Simulation summary

crystal & symmetry & functional & result \\
\hline
BaAuZn2Sn & I4mm & SG4 & cell volume V (10 atoms) 233.1 Å³; volume per atom 23.31 Å³ \\
Al1 As4 B3 & P$\bar{6}$m2 & PBE+D3(BJ) & cell volume V 156.2 Å³; number of atoms in the cell 8 \\
Ga3AlAs3Sb & R3m & GAM & cell volume V (hexagonal axes) 630.3 Å³; number of formula units Z 3 \\
nickel zirconium chloride (NiZrCl$_6$) & Pnn2 & r²SCAN+U & cell volume V 377.9 Å³; number of atoms in the cell 16 \\
Bi1 K2 Mg2 P1 & P4mm & r²SCAN+D4 & cell volume V (6 atoms) 173.4 Å³; volume per atom 28.89 Å³ \\
Fe2TiO4 & Fd-3m & PBEsol & cell volume V (56 atoms) 593.1 Å³ \\
F2 S1 Sn1 & P2$_1$/m & r²SCAN+rVV10 & cell volume V (8 atoms) 140.2 Å³ \\
L12 ScAl$_3$ & - & r2SCAN & cell volume V 68.24 Å³; number of formula units Z 1 \\
intermetallic ZrNbAl$_4$ & F$\bar{4}$3m & rSCAN & cell volume V 398.4 Å³; number of formula units Z 4 \\
S1 Se1 Sn2 & Pmc2$_1$ & HSE06 & cell volume V (8 atoms) 213.3 Å³ \\
intermetallic Tb$_5$Ni$_2$In & P2$_1$2$_1$2$_1$ & r2SCAN & cell volume V 790.1 Å³; number of atoms in the cell 32 \\
barium lanthanum gold oxide (BaLaAuO$_3$) & Cmcm & r2SCAN & cell volume V (Z = 4) 489.6 Å³; volume per atom 20.40 Å³ \\
Mo1 Nb3 S7 Se1 & P3m1 & r²SCAN+D3(BJ) & cell volume V 232.3 Å³; number of atoms in the cell 12 \\
ScAg3C & Pm-3m & PBEsol & cell volume V 79.78 Å³; number of formula units Z 1 \\
silver tin antimonide (AgSnSb) & Ima2 & optB88-vdW & cell volume V 312.4 Å³; number of atoms in the cell 12 \\
cesium nickel selenide (CsNi$_2$Se$_2$) & I4/mmm & r²SCAN+rVV10 & cell volume V 221.1 Å³; number of formula units Z 2 \\
Cl1 Cs6 F3 H2 & C2/m & r²SCAN+rVV10 & cell volume V (Z = 2) 729.1 Å³ \\
strontium hafnium zirconium nitride (Sr$_2$HfZrN$_4$) & C2/m & PET-OMAD-S (machine-learned potential) & cell volume V 225.1 Å³; number of formula units Z 2 \\
calcium copper oxide (CaCuO$_2$) & P4/mmm & PBE & cell volume V 49.00 Å³; number of atoms in the cell 4 \\
Ge4SPoTe2 & Fmm2 & PET-MAD-S 1.6 (machine-learned potential) & cell volume V 872.8 Å³; number of atoms in the cell 32 \\
titanium tin oxide (TiSn$_2$O$_4$) & P4$_2$/mbc & PBEsol & cell volume V 424.5 Å³; number of atoms in the cell 28; volume per atom 15.16 Å³ \\
intermetallic W$_6$PtAl & Pm$\bar{3}$ & r²SCAN+SOC & cell volume V 124.3 Å³; number of formula units Z 1; volume per atom 15.53 Å³ \\
tungsten tantalum rhenium telluride (WTaRe$_2$Te$_8$) & Imm2 & r²SCAN+rVV10 & cell volume V 626.8 Å³; number of formula units Z 2 \\
NiNbO4 & P-1 & r2SCAN & cell volume V (Z = 2) 124.9 Å³; volume per atom 10.41 Å³ \\